First-principles data

r2SCAN+U run on monoclinic Cu2MoO5 (space group C2/m, #12) finished: shear modulus = 23 GPa, Young's modulus = 62 GPa
r2SCAN with HSE06 band edges run on SrS2 (space group I4/mcm), As on S's site finished: zero phonon line (electron capture at charge 0) = 1.55 eV, relaxation energy (electron capture at charge 0) = 0.41 eV, mean phonon energy (electron capture at charge 0) = 29 meV, lower bound on the Huang Rhys factor (electron capture at charge 0) = 14.1, classical barrier to nonradiative capture (electron capture at charge 0) = 0.79 eV, emission peak if radiative (electron capture at charge 0) = 1.14 eV
r2SCAN+U run on triclinic Mg4FeO5 (space group P-1, #2) finished: energy above hull = 10 meV/atom, density = 4.08 g/cm³
r2SCAN meta-GGA run on rhombohedral ScHfP2 (space group R-3m, #166) finished: states at Fermi level with spin-orbit coupling = 0.35 per eV per atom, cohesive energy with spin-orbit coupling = 5.77 eV/atom
r2SCAN meta-GGA run on tetragonal WRe2Si5 (space group P4/mmm, #123) finished: density = 11.02 g/cm³, cohesive energy = 6.10 eV/atom, states at Fermi level = 0.122 per eV per atom
r2SCAN meta-GGA run on monoclinic CaBi4O9 (space group P2/c, #13) finished: electronic permittivity by r2SCAN = 5.87
r2SCAN+rVV10 shifted to the HSE06 gap run on orthorhombic FrRuS2 (space group Immm, #71) finished: calculated onset above band gap = 0.21 eV, onset of direct absorption at 10 per μm = 1.27 eV, efficiency of an ideal solar cell 0.5 μm thick by direct absorption = 25.3 %
r2SCAN+rVV10 with HSE06 band edges run on HfO2(100) (Pca21)/monoclinic LuNbO4(010) heterojunction finished: valence offset (film less substrate) = 0.122 eV, conduction offset (film less substrate) = 0.960 eV
HSE06 hybrid DFT run on tetragonal RhCo3Ni2Ga6 (space group I4/mmm, #139) finished: density of states within about 0.4 eV of the Fermi level = 0.216 states/eV per atom, spin polarisation near the Fermi level = 4.36 %, largest spin moment on one atom = 1.572 μB
r2SCAN meta-GGA run on tetragonal Ti3Cu (space group P4/mmm, #123) finished: interband ε2 (3 eV) = 14, interband ε2 (5 eV) = 6.8
HSE06 hybrid DFT run on CuMg2GaSe4 (space group I-42m), Cu on Mg's site (remark: further charges may be stable) finished: transition level above valence band (0/-1) = 0.65 eV, transition level below conduction band (0/-1) = 1.56 eV
r2SCAN meta-GGA run on hexagonal CeIrAlH2 (space group P63/mmc, #194) finished: interband ε2 (3 eV) = 6.8, interband ε2 (5 eV) = 7.5
r2SCAN+D4 run on KNaC2 (space group Pnma), Rb substituting for K, 1 in 8 finished: calculated widest gap near the Fermi level = 4.418 eV, calculated gap between filled and empty levels = 4.418 eV
r2SCAN meta-GGA run on orthorhombic Pd4Ag (space group Immm, #71) finished: field gradient Vzz (Ag) = 1.28 ×10²¹ V/m², field gradient's asymmetry (Ag) = 0.15
r2SCAN meta-GGA run on VNi2Rh6 (space group C2/m) finished: field gradient Vzz (V) = -0.96 ×10²¹ V/m², field gradient's asymmetry (V) = 0.31, quadrupole coupling size (V) = 1.21 MHz, highest NQR line (V) = 0.256 MHz, field gradient Vzz (Ni) = 0.64 ×10²¹ V/m², field gradient's asymmetry (Ni) = 0.57
r2SCAN meta-GGA run on YAgSnS3 (space group P21/m) finished: calculated least direct gap with spin-orbit coupling = 1.53 eV